{"formula": "TaNbCo3Al3", "sg": "P4mm, No. 99", "xc": "HISS", "density of states within about 0.4 eV of the Fermi level [states/eV per atom]": 0.353, "spin polarisation near the Fermi level [%]": 11.49, "largest spin moment on one atom [μB]": 2.185}
{"formula": "LaZrGe", "sg": "I4/mmm, No. 139", "xc": "HSE06", "density of states within about 0.4 eV of the Fermi level [states/eV per atom]": 1.046}